{"compound": "CdZn4Te4S", "space_group": "Imm2", "method": "r2SCAN+rVV10 and r2SCAN", "highest electromechanical coupling k² in the thickness-shear mode [%]": 0.0, "largest effective e31 of a substrate-clamped film [C/m2]": 0.03, "maximum harvesting FOM (e31,f)²/(ε_0ε_r) [GPa]": 0}